| Compound | Symmetry | Theory | Result |
|---|---|---|---|
| Pb2Hg4O(NO3)6 | Fd-3m, #227 | DFT-r2SCAN | lead electric field gradient (EFG) asymmetry parameter 0.00 |
| ordered In0.75Ga0.25P | P-43m, #215 | DFT-r2SCAN | phosphorus electric field gradient (EFG) asymmetry parameter 0.00 |
| (NH4)2ReBr6 | Fm-3m | r2SCAN+rVV10 | bromine electric field gradient (EFG) asymmetry parameter 0.00; magnitude of the Br quadrupole coupling constant 232 MHz; highest nuclear quadrupole resonance frequency of bromine 116 MHz |
| KCaNpBr6 | P-31c, #163 | r2SCAN+U | bromine electric field gradient (EFG) asymmetry parameter 0.46; magnitude of the Br quadrupole coupling constant 56.2 MHz; highest nuclear quadrupole resonance frequency of bromine 29.1 MHz |
| CaSc2Zn6 | P6/mmm, #191 | DFT-r2SCAN | zinc electric field gradient (EFG) asymmetry parameter 0.11; magnitude of the Zn quadrupole coupling constant 23.3 MHz; highest nuclear quadrupole resonance frequency of zinc 6.96 MHz |
| YPd4Ge12 | Im-3, #204 | DFT-r2SCAN | germanium electric field gradient (EFG) asymmetry parameter 0.17; magnitude of the Ge quadrupole coupling constant 21.2 MHz; highest nuclear quadrupole resonance frequency of germanium 3.53 MHz |
| U4Os7Ge6 | Im-3m, #229 | DFT-r2SCAN | germanium electric field gradient (EFG) asymmetry parameter 0.00 |
| LiTiTe2 | P-3m1 | DFT-r2SCAN | tellurium electric field gradient (EFG) asymmetry parameter 0.00 |
| Hg3HfS2Cl6 | P2_1/c, #14 | r2SCAN+rVV10 | hafnium electric field gradient (EFG) asymmetry parameter 0.34; electric field gradient V_zz at S -8.60 ×10²¹ V/m²; sulfur electric field gradient (EFG) asymmetry parameter 0.15 |